Computed values

- Pt3Se4Te2 (#8), at p = 1.5 GPa: r²SCAN+D3(BJ) maximum first-shell bond length around platinum 2.640 Å, change in cell volume -3.055 %